formula & symmetry & theory & result \\
\hline
Ge2VPS5 & P3m1 & rVV10 & cell volume V (Z = 1) 175.7 Å³ \\
SnSc4Se3 & Cmmm, no. 65 & r²SCAN & unit cell volume (Z = 2) 347.3 Å³ \\
As2Cl & C2/m & r2SCAN+rVV10 & unit cell volume (12 atoms) 309.6 Å³ \\
NiMn2Ge & P4/mmm, no. 123 & MACE-MPA-0 (machine-learned potential) & unit-cell volume 49.86 Å³; number of formula units Z 1 \\